DFT results

With r2SCAN, we obtain for Sr₂FeMoO₆ (SFMO) [Fm3̄m, No. 225] a total magnetic moment per formula unit of 4.0 μB.
With rSCAN, we obtain for TaMoCo₄ [P3̄m1, No. 164] a total magnetic moment per formula unit of 7.10 μB.
With PBEsol, we obtain for MoFe₃ [P6₃/mmc, No. 194] a total magnetic moment per formula unit of 1.00 μB.
Calculations on Mg3As2 [Ia-3] with r2SCAN+rVV10 yield a total magnetic moment per formula unit of 0.00 μB.
With r2SCAN+D4, we obtain for SiH₃(NH₂) [Cmc2₁, No. 36] a total magnetic moment per formula unit of 0.00 μB.
Calculations on Pb(BF₄)₂ [P3̄m1, No. 164] with r2SCAN+rVV10 yield a total magnetic moment per formula unit of 0.00 μB.
Calculations on LaRu₂Ga₂B [P4/mmm, No. 123] with r2SCAN yield a total magnetic moment per formula unit of 0.00 μB.
With r2SCAN+rVV10, we obtain for half-Heusler TiNiGe a total magnetic moment per formula unit of 0.00 μB.
With r2SCAN, we obtain for bridgmanite (magnesium metasilicate) [Pnma, No. 62] a total magnetic moment per formula unit of 0.00 μB.
With PBE+U, we obtain for LiMnSnO₄ [Imma, No. 74] a total magnetic moment per formula unit of 0.00 μB.
With r2SCAN+rVV10, we obtain for Sc₂SeS₂ [Immm, No. 71] a total magnetic moment per formula unit of 0.00 μB.
Calculations on VNbO4 [Cmmm] with r2SCAN (remark: other calculations of this phase find no net moment) yield a total magnetic moment per formula unit of 1.93 μB.
Calculations on CsRbMn2Br6 [C2/c] with r2SCAN+U+rVV10 yield a total magnetic moment per formula unit of 0.00 μB.
With r2SCAN+rVV10, we obtain for ZnBe2Cl6 [Ibam] a total magnetic moment per formula unit of 0.00 μB.
With PBEsol, we obtain for B2 FeCo [Pm3̄m, No. 221] a total magnetic moment per formula unit of 4.47 μB.
Calculations on Sr₂PdCoSi₂ [P4̄m2, No. 115] with MS-PBEl (remark: another spin order may be lower) yield a total magnetic moment per formula unit of 0.89 μB.
Calculations on Li₃Ni₂(CO₃)₄ [P1, No. 1] with r2SCAN+U yield a total magnetic moment per formula unit of 0.00 μB.
Calculations on Cu₇S₈ [R3̄m, No. 166] with r2SCAN yield a total magnetic moment per formula unit of 0.00 μB.
With r2SCAN, we obtain for MnFeIrGe [Pmn2₁, No. 31] a total magnetic moment per formula unit of 0.00 μB.
With r2SCAN, we obtain for Li₇Cr₃O₁₀ [Fddd, No. 70] a total magnetic moment per formula unit of 5.0 μB.
With r2SCAN+rVV10, we obtain for CuAsF5 [P21] a total magnetic moment per formula unit of 0.00 μB.
With r2SCAN, we obtain for Bi₁₅ScV₁₆O₆₄ [I4̄m2, No. 119] a total magnetic moment per formula unit of 0.00 μB.
Calculations on Heusler Pd2TiSn [Fm-3m] with rev-vdW-DF2 yield a total magnetic moment per formula unit of 0.00 μB.
With r2SCAN+U, we obtain for RbVF₃ [P6₃mc, No. 186] a total magnetic moment per formula unit of 0.00 μB.